First-principles data

Compound & Symmetry & System & Functional & Bulk modulus B$_0$ [GPa] & measured \\
\hline
Dy$_2$S$_3$ & #62 & - & DFT-r2SCAN & 87 & - \\
ZnCoSc & #74 & - & DFT-r2SCAN & 111 & - \\
Ga$_9$Co$_3$Tm$_2$ & #63 & - & DFT-r2SCAN & 126 & - \\
PdBaSi$_2$ & #59 & - & DFT-r2SCAN & 66 & - \\
TbTaO4 & C2/c & - & DFT-r2SCAN & 166 & - \\
In$_3$BP$_4$ & #38 & - & DFT-PBEsol & 75 & - \\
AlHg$_2$AgS$_4$ & #121 & - & PET-OMat-S (machine-learned potential) & 55 & - \\
TaZrHf$_2$N$_4$ & #10 & - & DFT-r2SCAN & 291 & - \\
AuPdF$_6$ & #14 & - & DFT-r2SCAN & 31 & - \\
IrSnO$_4$ & #65 & - & DFT-r2SCAN & 237 & - \\
Zn$_4$Rb$_3$As$_4$Br & #123 & - & DFT-PBEsol & 31 & - \\
Rh & #225 & - & rev-vdW-DF2 & 274 & bulk modulus 269 GPa \\
V2Co3Ru & Cmmm & - & DFT-r2SCAN & 209 & - \\
ordered Mg$_{0.9375}$Zn$_{0.0625}$O & #123 & - & DFT-r2SCAN & 168 & - \\
ZnPd$_{14}$Sc & #123 & - & DFT-PBEsol & 189 & - \\
ordered TiFeRhGa$_{0.5}$Al$_{0.5}$ & #115 & - & DFT-r2SCAN & 214 & - \\
Hf3TaAl8 & R3m & - & DFT-r2SCAN & 135 & - \\
AlB3Sb3As & Cm & - & PET-OMat-S (machine-learned potential) & 83 & - \\
LiRbO & #62 & - & DFT-r2SCAN & 34 & - \\
rock-salt GaP & #225 & - & DFT-r2SCAN & 99 & GaP (zincblende, F-43m): bulk modulus 88.7 GPa \\
RuTmSi & #62 & - & DFT-r2SCAN & 148 & - \\
HgKH$_3$ & #221 & - & DFT (LDA) & 57 & - \\
atokite (SnPd$_3$) & - & - & DFT (LDA) & 194 & - \\
ordered HgSe$_{0.5}$S$_{0.5}$ & #115 & m/n superlattice, m = 2, n = 2 & Stillinger-Weber (force field) & 59 & - \\
C13H5F5O2 & P21 & - & r²SCAN+rVV10 & 13 & - \\
Y$_4$CON$_2$ & #166 & - & DFT-PBEsol & 142 & - \\
Ca$_4$O$_3$F$_2$ & #12 & - & SevenNet-0+D3(BJ) (machine-learned potential) & 73 & - \\
VCrGaN & P63mc & - & DFT-r2SCAN & 154 & - \\
PdScSi & #194 & - & DFT-PBEsol & 134 & - \\
SrLiP & #194 & - & DFT-r2SCAN & 48 & - \\
PdP$_2$ & #205 & - & PET-OMat-S (machine-learned potential) & 140 & - \\
LaCa$_2$GeN & #123 & - & DFT-r2SCAN & 70 & - \\